| formula | space group | method | result |
|---|---|---|---|
| InCrVF6 | P312 | r2SCAN+U | mean Bader charge (In) 1.00 e; mean Bader charge (Cr) 2.03 e; mean Bader charge (V) 1.63 e; mean Bader charge (F) -0.78 e |
| KHfPS5 | C2/m | r2SCAN+rVV10 | mean Bader charge (K) 0.85 e; mean Bader charge (Hf) 2.21 e; mean Bader charge (P) 1.62 e; mean Bader charge (S) -0.94 e |
| TlNiIO6 | P312 | r2SCAN | mean Bader charge (Tl) 1.76 e; mean Bader charge (Ni) 1.36 e; mean Bader charge (I) 3.57 e; mean Bader charge (O) -1.11 e |
| Li4AlNbO6 | C2 | r2SCAN | mean Bader charge (Li) 0.90 e; mean Bader charge (Al) 2.58 e; mean Bader charge (Nb) 2.83 e; mean Bader charge (O) -1.50 e |
| TlPaGeO5 | C2/c | r2SCAN | mean Bader charge (Tl) 0.78 e; mean Bader charge (Pa) 3.05 e; mean Bader charge (Ge) 2.47 e; mean Bader charge (O) -1.26 e |
| RbMnAs | P4/nmm | r2SCAN+rVV10 | mean Bader charge (Rb) 0.71 e; mean Bader charge (Mn) 0.81 e; mean Bader charge (As) -1.52 e |
| InVSe2 | Cm | r2SCAN+rVV10 | mean Bader charge (In) 0.57 e; mean Bader charge (V) 1.35 e; mean Bader charge (Se) -0.96 e |
| SrBi3CuS6 | Pmc21 | r2SCAN | mean Bader charge (Sr) 1.54 e; mean Bader charge (Bi) 1.36 e; mean Bader charge (Cu) 0.47 e; mean Bader charge (S) -1.02 e |
| Pb3Se2Br2 | C2/m | r2SCAN+rVV10 | mean Bader charge (Pb) 1.03 e; mean Bader charge (Se) -0.92 e; mean Bader charge (Br) -0.63 e |
| C10H6N8 | P21/c | r2SCAN+rVV10 | mean Bader charge (C) 0.68 e; mean Bader charge (H) 0.10 e; mean Bader charge (N) -0.92 e |
| Ba2HgSb2 | Cmc21 | r2SCAN+rVV10 | mean Bader charge (Ba) 1.30 e; mean Bader charge (Hg) -0.33 e; mean Bader charge (Sb) -1.14 e |
| C12H15ClFN | P21 | r2SCAN+rVV10 | mean Bader charge (N) -1.10 e; mean Bader charge (Cl) -0.75 e; mean Bader charge (F) -0.69 e |